formula & symmetry & functional & remark & net moment per formula unit [μB] \\
\hline
Cd$_{3}$ZnS$_{4}$ & #121 & hybrid DFT (HSE06) & - & 0.00 \\
Hf$_{2}$ZrNi$_{9}$ & #166 & DFT (r2SCAN) & - & 0.00 \\
Li2VOF4 & Cmcm & r2SCAN+U & the magnetic order is undecided & 1.00 \\
La$_{4}$GeN$_{2}$ & #63 & DFT (r2SCAN) & - & 0.00 \\
CaMn2HfO6 & R3 & r2SCAN+U & - & 8.0 \\
Fe$_{3}$CoMn$_{2}$ & #12 & DFT (PBEsol) & doubtful; another spin order may be lower & 1.02 \\
BiSb$_{2}$Te$_{3}$ & #164 & r2SCAN+rVV10 & - & 0.00 \\
FrAuPuSe3 & Cmcm & r2SCAN+rVV10 & - & 0.00 \\